With r²SCANh, we obtain for monoclinic GaAlO3 in C2/m a unit cell volume of 195.2 Å³, a number of formula units Z of 4 and a volume per atom of 9.760 Å³. With r2SCAN, we obtain for HfO8P2Sr in #147 a unit-cell volume (12 atoms) of 164.5 Å³. With r²SCAN+rVV10, we obtain for AlF6Pt in #12 a unit cell volume (16 atoms) of 191.8 Å³. Calculations on CaFeO4 (calcium ferrate(VI)) in #88 with r²SCAN+U yield a conventional cell volume (Z = 4) of 294.0 Å³. Calculations on BN4Sc3 in #166 with PBEsol yield a unit cell volume (hexagonal axes, Z = 3) of 233.3 Å³. Calculations on MgHgZnS3 in Imm2 with PET-OMat-S (machine-learned potential) yield a unit cell volume (12 atoms) of 279.4 Å³. Calculations on AsAu3 in #59 with r2SCAN yield a unit cell volume of 156.7 Å³ and a number of formula units Z of 2. Calculations on VPd2Cu in P4/mmm with BLYP yield a volume of the conventional unit cell (Z = 1) of 58.90 Å³.